First-principles data

crystal	symmetry	theory	result
NaHg2SI	P4/mmm, No. 123	WC	unit cell volume 146.9 Å³; number of atoms in the cell 5
PbRu2SnO6	P4/mmm, No. 123	LDA	cell volume 117.1 Å³; number of formula units Z 1
Pb3SnO	Pm-3m, No. 221	r2SCAN	volume of the unit cell (Z = 1) 128.5 Å³
TiSi2O6	C2, No. 5	rigid-ion Morse (force field)	cell volume V 258.4 Å³; number of atoms in the cell 18; volume per atom 14.36 Å³